Calculated properties

Task: estimate the PET-OMat-S (machine-learned potential) result for Ga2In3AlAs6 (P1, triclinic).
Answer: volume of the unit cell (12 atoms) 318.4 Å³

Q: What does PBEsol give for Sc3Cd3Sb3SeS2 (Cm, monoclinic)?
A: The unit cell volume is 712.5 Å³ and the number of formula units Z is 2.

Q: What does PET-OMat-S (machine-learned potential) give for tetragonal BaO2 (I4/mmm, tetragonal)?
A: The cell volume V is 103.7 Å³ and the number of atoms in the cell is 6.

Task: estimate the PBEsol result for Ca2Rh3Au (R-3m).
Answer: cell volume (hexagonal axes) 322.2 Å³ and number of atoms in the cell 18